Calculated properties

With hybrid DFT (HSE06), we obtain for VGa in P2_1/m a cell volume (4 atoms) of 55.28 Å³ and a volume per atom of 13.82 Å³.
Calculations on Ni3Sn in Fm-3m with r2SCAN-L yield a unit cell volume (Z = 4) of 205.5 Å³.
With DFT-LDA, we obtain for Sc2InAlN4 in C2/m a volume of the conventional unit cell (16 atoms) of 169.5 Å³.
Calculations on MgHg3Te4 in P-4m2 with PBEsol+U yield a unit-cell volume of 274.5 Å³ and a number of atoms in the cell of 8.
With DFT (r2SCAN), we obtain for Fr2NaGaCl3F3 in Fmm2 a unit-cell volume (Z = 4) of 988.6 Å³.
With r2SCAN+rVV10, we obtain for CsCdPuTe3 in Cmcm a unit cell volume (24 atoms) of 909.4 Å³.
Calculations on TiNbRu4NiAl3 in Amm2 with DFT (PBEsol) yield a volume of the unit cell of 273.5 Å³ and a number of atoms in the cell of 20.
Calculations on cubic perovskite lead metastannate with SevenNet-l3i5 (machine-learned potential) yield a unit cell volume of 70.23 Å³, a number of formula units Z of 1 and a volume per atom of 14.05 Å³.
With DFT (PBEsol), we obtain for OsSi4P4 in P1 a unit cell volume of 150.0 Å³ and a number of formula units Z of 1.
Calculations on Lu3Co in Pnma with DFT (r2SCAN) yield a unit-cell volume of 370.4 Å³ and a number of formula units Z of 4.
With PET-OMat-S (machine-learned potential), we obtain for Hg4SSe2Te in R3m a cell volume (hexagonal axes) of 751.8 Å³ and a number of atoms in the cell of 24.
Calculations on Li5PbBi5ZnCl24 in I-4 with r2SCAN+rVV10 yield a cell volume of 1704 Å³ and a number of formula units Z of 2.
Calculations on Si3GeS8 in I-42m with HSE06+D3(BJ) yield a volume of the unit cell of 489.1 Å³ and a number of formula units Z of 2.
Calculations on CuPd in P-6m2 with DFT-LDA yield a volume of the conventional unit cell of 25.45 Å³, a number of atoms in the cell of 2 and a volume per atom of 12.73 Å³.
With r2SCAN+rVV10, we obtain for KPdGa2Ge in C222_1 a cell volume V (Z = 4) of 403.6 Å³.
Calculations on Sc4Sb3S in Cmmm with hybrid DFT (HSE06) yield a cell volume (Z = 2) of 372.8 Å³.